Calculated properties

1. Nb7B4C4 (space group Immm): r²SCAN unit cell volume 327.9 Å³, number of formula units Z 2
2. hexagonal Co2Hf2NbN5 (space group No. 194): r²SCAN unit cell volume 229.2 Å³, number of atoms in the cell 20
3. Al4In2N5As (space group P1): GGA-PBEsol unit cell volume 161.7 Å³, number of formula units Z 1
4. rhombohedral CdHgS2 (space group No. 160): PET-OMat-S (machine-learned potential) unit cell volume (hexagonal axes) 318.6 Å³, number of formula units Z 3
5. monoclinic CaMn4O8 (space group No. 12): r²SCAN+U unit cell volume 339.3 Å³, number of atoms in the cell 26
6. trigonal InGaSb2 (space group No. 156): PET-OMat-S+D3(BJ) (machine-learned potential) unit cell volume 127.8 Å³, number of formula units Z 1, volume per atom 31.96 Å³
7. Pb2TiO4 (space group I4/mmm): GGA-PBEsol unit cell volume (14 atoms) 193.5 Å³
8. GeP (space group I4mm): r²SCAN+D4 unit cell volume 355.2 Å³, number of atoms in the cell 20
9. tetragonal LiSr2Pt4Si3 (space group No. 115): r²SCAN unit cell volume (Z = 1) 183.3 Å³
10. monoclinic La3Al3N2O6 (space group No. 8): PET-OMat-S (machine-learned potential) unit cell volume (28 atoms) 429.8 Å³
11. TiZn2 (space group P-3m1): optB86b-vdW unit cell volume (Z = 2) 88.71 Å³
12. monoclinic CdHg2In3Sb3Se3 (space group No. 8): r²SCAN unit cell volume (24 atoms) 779.7 Å³